Computed values

## BeCdSn₂SbAs₃ in Cm, #8, -3.6% biaxial strain in (001), no Poisson relaxation
SevenNet-0 (machine-learned potential) results
minimum optical phonon frequency ω_min at the Γ point (imaginary modes negative): 35.15 cm-1

## Tl2Ac2NpS6 in C2/m
r2SCAN+rVV10 shifted to the HSE06 gap results
theoretical E_onset − E_g: 0.27 eV
absorption threshold for vertical transitions at α = 10 μm⁻¹: 3.47 eV
α at 589 nm (direct transitions only): 0.00 per μm
η_max of an ideal 0.5 μm thick solar cell (direct transitions only): 9.3 %

## Pb₂(HF₂)(PF₆)F₂ in P1̄, #2
r2SCAN and r2SCAN+rVV10 results
static dielectric constant: 13

## POCl₃ in Pnma, #62
r2SCAN+rVV10 results
bulk modulus: 11 GPa

## La₂AgAl in P4/mmm, #123
r2SCAN results
enthalpy of formation: -0.3 eV per atom

## Sr3CaHf4O12 in Pm, O vacancy, site 1b at 0.07 0.5 0.51
r2SCAN with HSE06 band edges results
remark: further charges may be stable
(+/2+) level relative to the valence band maximum: 3.58 eV
(+/2+) level's depth below the conduction band minimum: 2.33 eV
(0/+) level relative to the valence band maximum: 4.54 eV
(0/+) level's depth below the conduction band minimum: 1.37 eV

## La₂Cu₂O₂TeS in P4mm, #99, Mn dopant on a Cu site
HSE06 results
(0/+) level relative to the valence band maximum: 1.67 eV
(0/+) level's depth below the conduction band minimum: 0.63 eV
(−/0) level relative to the valence band maximum: 2.20 eV
(−/0) level's depth below the conduction band minimum: 0.10 eV

## Ca₃Zn₄Ge₄ in Immm, #71
r2SCAN results
bulk modulus: 64 GPa

## Ag₂Al₂TeS₃ in C2, #5, S-site vacancy, Wyckoff 4c, x = 0.25, y = 0.29, z = 0.7
HSE06 results
(0/2+) level relative to the valence band maximum: 0.91 eV
(0/2+) level's depth below the conduction band minimum: 1.69 eV
(−/0) level relative to the valence band maximum: 2.28 eV
(−/0) level's depth below the conduction band minimum: 0.32 eV

## LiAgV₂O₄F₄ in P2/c, #13
r2SCAN results
average electron effective mass: 20.00 mₑ

## Ac₃Re₂O₁₀ in C2/m, #12
r2SCAN results
magnetization M: 0.0 μB/atom

## Ti₃MnFe₂N in F4̄3m, #216
r2SCAN results
largest atom-resolved magnetic moment: 2.67 Bohr magnetons
saturation magnetization: 0.63 T
Fermi-level spin polarization magnitude: 27 %
energetic preference for ferromagnetism over the lowest-lying alternative ordering: 47 meV per magnetic atom

## Mg₅InSn₂ in Immm, #71
r2SCAN results
remark: elastically unstable
elastic stiffness constant C44: 18.7 GPa
elastic stiffness constant C55: -8.0 GPa
elastic stiffness constant C66: 17.0 GPa

## ordered ZnTe₀.₁₂₅Se₀.₈₇₅ in F4̄3m, #216
r2SCAN results
implicit (volume expansion) part of the temperature derivative of the energy gap at room temperature: -0.08 meV/K
ΔE_g from zero-point lattice expansion: -15 meV
thermal expansion contribution to the band gap renormalization at room temperature (including zero-point expansion): -28 meV

## Bi2O2(TeO3) in Aem2, O vacancy, site 4a at 0 0 0.27, in the growth that favours it most
r2SCAN+rVV10 with HSE06 band edges results
remark: further charges may be stable
defect formation energy at the valence band maximum (q = +2): -3.02 eV
defect formation energy at the valence band maximum (q = 0): 1.93 eV

## anti-Ruddlesden–Popper Ca₄As₂O in I4/mmm, #139
HSE06 results
theoretical minimum direct band gap: 2.19 eV

## CeRh₂Sn in Amm2, #38
r2SCAN results
Ce–Rh nearest-neighbor distance: 2.53 Å
Rh–Sn nearest-neighbor distance: 2.72 Å

## MgCu2-type ZrW₂
r2SCAN results
enthalpy of formation: -0.1 eV per atom

## WAsO4 in P1
r2SCAN+rVV10 results
atomic volume: 15 Å³/atom

## Mn3GeS7 in P1
r2SCAN+rVV10 results
basal spacing of the crystal: 5.61 Å
nearest atom-pair distance across the interlayer gap: 3.45 Å

## Ag2NiBr6 in P21/c
r2SCAN+U+rVV10 results
resistivity × MFP, worst axis: 256 ×10⁻¹⁶ Ω m²

## HfO₂ (111) [Fm3̄m]/ZnV₂O₆ (201) [C2/m] stack
r2SCAN+rVV10 with HSE06 band edges results
valence band offset of HfO₂ with respect to ZnV₂O₆: 0.09 eV
conduction band offset of HfO₂ with respect to ZnV₂O₆: 1.94 eV

## V₃Mo₃Sn₂ in R32, #155, in the unit cell of V₃Mo₃Ge₂
LAK results
N(E) within ~0.2 eV of E_F: 0.398 states/eV per atom

## Cu₂GeS₂Te in Imm2, #44
r2SCAN results
isotropic aggregate V_S: 2.501 km s⁻¹
Θ_D (elastic): 302.1 K

## Dy₂Ru₃Ge₅ in Ibam, #72
r2SCAN results
germanium 4p occupation number per atom: 2.7
occupied Ge 4p band centre relative to E_F: -3.77 eV

## Mg₂RhGe in R3m, #160
r2SCAN results
EFG V_zz (Rh): 4.45 ×10²¹ V/m²
η of the EFG at Rh: 0.00
EFG V_zz (Ge): 11.5 ×10²¹ V/m²
η of the EFG at Ge: 0.00
magnitude of the Ge quadrupole coupling constant: 54.4 MHz
highest-frequency Ge NQR line: 9.06 MHz

## C₁₅H₁₆FeO₂ in P2₁, #4
r2SCAN+rVV10 shifted to the HSE06 gap results
absorption threshold for vertical transitions at α = 1 μm⁻¹: 5.02 eV
theoretical E_onset − E_g: 0.10 eV
absorption threshold for vertical transitions at α = 10 μm⁻¹: 6.61 eV
α at 589 nm (direct transitions only): 0.00 per μm
η_max of an ideal 0.5 μm thick solar cell (direct transitions only): 0.0 %

## Cu2(PO4)F in C2/c
r2SCAN results
shear modulus G: 55.5 GPa
modulus of elasticity: 146 GPa
transverse contraction ratio: 0.32
density: 4.65 g/cm3
bulk modulus B: 130 GPa
universal anisotropy: 0.44

## BaZnSb2 in Pnma, 121Sb Mössbauer spectrum
r2SCAN+rVV10 results
mean IS (vs. InSb): -0.18 mm/s

## VW₂Ru₉ in P4/mmm, #123
r2SCAN results
mean Bader charge on vanadium atoms: 1.18 e
mean Bader charge on tungsten atoms: 0.93 e
mean Bader charge on ruthenium atoms: -0.34 e

## Sr2MgPt2 in Immm
r2SCAN results
bulk modulus: 64 GPa

## Ba5PBr5 in C2/m
r2SCAN+rVV10 results
atomic volume: 38 Å³/atom